Computed values

SevenNet-l3i5 (machine-learned potential) run on Hf3GeO8 [No. 25] finished: unit-cell volume = 134.2 Å³, number of atoms in the cell = 12
r2SCAN run on CdPtMg [No. 216] finished: unit-cell volume = 251.2 Å³, number of formula units Z = 4, volume per atom = 20.93 Å³
PBE run on monoclinic zirconia finished: unit-cell volume = 143.9 Å³, number of formula units Z = 4, volume per atom = 11.99 Å³
r2SCAN+U run on FeSrBO4 [No. 173] finished: unit-cell volume = 173.9 Å³, number of formula units Z = 2
LDA run on iridium monoboride (IrB) [No. 187] finished: unit-cell volume (Z = 1) = 20.86 Å³
r2SCAN run on Y4La2O9 [No. 12] finished: unit-cell volume (30 atoms) = 444.3 Å³
SCAN run on Mn2YSi2 [No. 139] finished: unit-cell volume (Z = 2) = 156.1 Å³, volume per atom = 15.61 Å³
MEAM (force field) run on Al6Ni [No. 2] (remark: doubtful: it relaxed to a cell whose proportions differ from the given one's by over 8%) finished: unit-cell volume (7 atoms) = 108.3 Å³
PBE run on WC-type molybdenum phosphide finished: unit-cell volume = 29.02 Å³, number of atoms in the cell = 2
r2SCAN run on NaPdPu2S4 [Cmcm] finished: unit-cell volume = 729.6 Å³, number of atoms in the cell = 32
RPBE run on potassium metasilicate (K2SiO3) [No. 14] (remark: it relaxed far from the starting structure) finished: unit-cell volume = 1361 Å³, number of atoms in the cell = 72, volume per atom = 18.90 Å³
r2SCAN run on SnCa2GeS4 [No. 144] finished: unit-cell volume = 568.6 Å³, number of formula units Z = 3